{"compound": "Ni2Te3O9", "space_group": "P63/m, hexagonal", "method": "PBE+U", "total magnetic moment [μB per formula unit]": 0.00}
{"compound": "iron fluoride FeF2", "space_group": "P42/mnm, tetragonal", "method": "PW91", "total spin moment [μB per formula unit]": 0.00}
{"compound": "intermetallic Gd2Rh2Pb", "space_group": "Cmmm, orthorhombic", "method": "r2SCAN", "net moment [μB/formula unit]": 0.00}
{"compound": "intermetallic BaCaAg3", "space_group": "Cmcm, orthorhombic", "method": "PBEsol", "magnetic moment per formula unit [μB]": 0.00}
{"compound": "yttrium nickel fluoride Y2NiF8", "space_group": "C2/m, monoclinic", "method": "HSE06", "remark": "other calculations of this phase find no net moment", "magnetic moment [μB/formula unit]": 2.00}
{"compound": "GaAlS3", "space_group": "Cc", "method": "HSE06+D3", "net moment m per formula unit [μB]": 0.00}
{"compound": "Rb3Ce2ScTe6", "space_group": "C2/m", "method": "r²SCAN+rVV10", "total spin moment [μB per formula unit]": 0.00}
{"compound": "Li2Ba2Te3", "space_group": "R-3m", "method": "PBE", "net moment m per formula unit [μB]": 0.00}
{"compound": "intermetallic NaIn2Bi", "space_group": "Fm-3m, cubic", "method": "r2SCAN", "net magnetic moment [μB per formula unit]": 0.00}
{"compound": "Ni16Si7PoO32", "space_group": "Cm, monoclinic", "method": "r²SCAN+U", "remark": "the magnetic order is undecided", "magnetic moment [μB per formula unit]": 0.00}
{"compound": "tin selenide SnSe7", "space_group": "P2, monoclinic", "method": "r²SCAN+rVV10", "total spin moment per formula unit [μB]": 0.00}
{"compound": "CoLiGeO4", "space_group": "Imma, orthorhombic", "method": "r²SCAN+U", "total magnetic moment [μB per formula unit]": 0.00}